{"compound": "zinc-blende SiGe", "space_group": "F-43m", "system": "vacancy of Ge next to a vacancy of Ge, an ordered alloy", "method": "DFT-r2SCAN", "remark": "v_Ge–v_Ge(-1) can rearrange into a lower defect; v_Ge(0) can rearrange into a lower defect; v_Ge(-1) can rearrange into a lower defect", "binding energy (positive if they attract) (v_Ge(-1) + v_Ge(0) → v_Ge–v_Ge(-1)) [eV]": 1.53}
{"compound": "ordered Hf0.5Zr0.5O2", "space_group": "Pc, #7", "system": "defect pair of Hf-site Ti and Hf-site Mg, modeled as an ordered alloy", "method": "DFT-r2SCAN", "binding energy (positive if they attract) (Mg_Hf(-2) + Ti_Hf(0) → Mg_Hf–Ti_Hf(-2)) [eV]": 0.17, "binding energy (positive if they attract) (Mg_Hf(-2) + Ti_Hf(-1) → Mg_Hf–Ti_Hf(-3)) [eV]": -0.23, "binding energy (positive if they attract) (Mg_Hf(-2) + Ti_Hf(-2) → Mg_Hf–Ti_Hf(-4)) [eV]": -0.50}
{"compound": "β-gallium oxide", "space_group": "C2/m, #12", "system": "defect pair of a vacant O site and Ga-site Mg", "method": "DFT-HSE06", "binding energy (positive if they attract) (Mg_Ga(-1) + v_O(+2) → Mg_Ga–v_O(+1)) [eV]": 0.79, "binding energy (positive if they attract) (Mg_Ga(-1) + v_O(0) → Mg_Ga–v_O(-1)) [eV]": 0.27}
{"compound": "monoclinic ZrO2", "space_group": "P21/c", "system": "Ge on Zr's site next to Mg on Zr's site", "method": "PBE0", "binding energy (positive if they attract) (Ge_Zr(0) + Mg_Zr(-2) → Ge_Zr–Mg_Zr(-2)) [eV]": 0.23, "binding energy (positive if they attract) (Ge_Zr(-2) + Mg_Zr(-2) → Ge_Zr–Mg_Zr(-4)) [eV]": -0.37}